Calculations on Nb substituting for Mo in W2MoAl (Ama2) (1 in 8) with r2SCAN+rVV10 yield a substitution energy of -0.11 eV. With PET-MAD-S 1.6 (machine-learned potential), we obtain for Ti incorporated on the Zr sublattice (TiZr) (next to 3 C and 3 N) in Hf$_{5}$Zr$_{2}$C$_{3}$N$_{4}$ (Cm, no. 8) (1/6 substitution) a substitution energy of 0.24 eV. Calculations on Sb incorporated on the Hg sublattice (SbHg) in HHgOF (P2$_{1}$2$_{1}$2$_{1}$, no. 19) (1/8 substitution) with r2SCAN+rVV10 yield a substitution energy of -1.29 eV. With GGA-PBEsol, we obtain for Al incorporated on the Ge sublattice (AlGe) (next to 8 Pd and 1 Zr) in ZrPd$_{3}$Ge$_{2}$ (Pmc2$_{1}$, no. 26) (1/8 substitution) a substitution energy of -0.48 eV. Calculations on Nb incorporated on the In sublattice (NbIn) in phi-AgIn$_{2}$ (1/16 substitution) with r²SCAN yield a substitution energy of 1.60 eV. Calculations on Pt incorporated on the Cu sublattice (PtCu) in Ba$_{2}$CuO$_{3}$ (Immm, no. 71) (1/5 substitution) with LDA (remark: doubtful: it includes the strain energy of another functional's geometry) yield a substitution energy of -0.25 eV. With r2SCAN+SOC, we obtain for In substituting for Sn in Ta5VSn2 (P-4m2) (1 in 8) (remark: doubtful: it includes the strain energy of another functional's geometry) a substitution energy of 0.69 eV. Calculations on W incorporated on the Cu sublattice (WCu) in Cu$_{3}$AsS$_{4}$ (P$\bar{4}$3m, no. 215) (1/12 substitution) with HSE (remark: doubtful: it includes the strain energy of another functional's geometry) yield a substitution energy of 0.81 eV.